Calculated properties

formula  space group  theory  remark  result
MnCuF6  R-3  LDA  not the ground state; doubtful: the cell isn't fully relaxed  volume of the unit cell (hexagonal axes) 245.9 Å³; number of formula units Z 3; volume per atom 10.25 Å³
In6GaN2As5  R3m  PBEsol  -  volume of the unit cell (hexagonal axes, Z = 3) 997.1 Å³